DFT results

Crystal & Symmetry & System & Theory & CBM depth below vacuum [eV] \\
\hline
Gd$_2$IrO$_6$ & P2$_1$2$_1$2$_1$, orthorhombic & (0 1 0) face, top layer Gd, then O, from the bulk band edges & r²SCAN & 3.35 \\
Ba3GeO & Pnma & (001) surface, ending in 2 Ba over Ba, from the bulk band edges & HSE06 & 1.21 \\
2H delafossite silver aluminate & - & (10$\bar{1}$0) face, 5.0 Å film & AM05 & 3.86 \\
Mn4B2S6O25 & P-3 & (0001) surface, ending in Mn over 3 O, from the bulk band edges & HSE06 & 0.22 \\
InGaSe$_2$ & Pmm2, orthorhombic & freestanding sheet, 1 layer & LDA & 4.43 \\
CuGaO2 & Pna21 & (010) surface, ending in O over CuGa, from the bulk band edges & r²SCAN & 5.13 \\
Y$_2$Cu(SO$_4$)$_2$(TeO$_3$)$_2$ & P$\bar{1}$, triclinic & (0 1 0) face, top layer O, then O and Te, from the bulk band edges & r²SCAN & 5.14 \\
Zn$_3$TeSe$_2$ & Cc, monoclinic & (0 1 0) face, top layer ZnTeSe, then Zn, from the bulk band edges & HSE06 & 3.73 \\
AgCu$_2$PSe$_4$ & I$\bar{4}$2m, tetragonal & (0 0 1) face, top layer half a plane of Cu, then 2 Se, from the bulk band edges & r²SCAN & 4.28 \\